Computed values

We ran r2SCAN+rVV10 on NaSnBr3 in R3c and found that its static ε_r is 21.5. When PdAgH2 in R-3m is calculated with r2SCAN meta-GGA, the calculated density is 8.87 g/cc, the E_coh is 2.89 eV per atom and the total DOS at the Fermi energy is 0.131 per eV per atom.